We ran MACE-MPA-0 (machine-learned potential) on LaW₂Al₄ in I4/mmm and found that its min. optical phonon freq. at Γ (imag. as negative) is 78.35 cm⁻¹.
We ran r2SCAN meta-GGA on KBiF₆ in Ia3̄ and found that its ΔE(VB1–VB2) is 0.00 eV.